First-principles data

compound  symmetry  system  method  remark  result
GaLiCs2H4F2  C2/m  -1% uniaxial strain along [001]  PBEsol  -  static relative permittivity 8.9
LaMgSi  I4/mmm  -  r²SCAN  -  E_form -0.58 eV per atom
RuNaCl6  R-3m  -  r²SCAN+rVV10  -  calculated lowest direct bandgap 1.08 eV
Co2LaAsN  Cmcm  double counting: fixed, kelvin: 600  PBEsol+DMFT at 600 K with a fixed double counting  -  magnetic-ion contribution to the states at the poorer edge of the DMFT gap (0 if there is no gap or a wide band sets it) 0.0 %
zinc germanium nitride  R-3m  -  rSCAN  doubtful: it includes the strain energy of another functional's geometry  E_form 0.06 eV per atom
ZrSn(BO3)2  R-3  -  r²SCAN  -  volume per atom 12.2 Å^3/atom
AlGaN2  P3m1  -2.4% biaxial strain in the (0001) plane  PET-OMat-S (machine-learned potential)  -  volume per atom 10.8 Å^3/atom
Fe3O2(SO4)2  P-1  -  r²SCAN  -  min(E_non-FM) − EFM -149 meV per magnetic atom
KPd3Bi2Te2  P-3m1  -  r²SCAN+rVV10  -  plasma frequency anisotropy (ωp,max − ωp,min) 2.98 eV
Hg2Y  P6/mmm  -  PBE  -  shear modulus G 26.1 GPa; modulus of elasticity 69 GPa
Mn2Ni3Sb2  Pn-3m  -  r²SCAN  -  calculated Eg 0.00 eV
ScRbAs2O7  P21/c  -  r²SCAN  -  static relative permittivity 8.5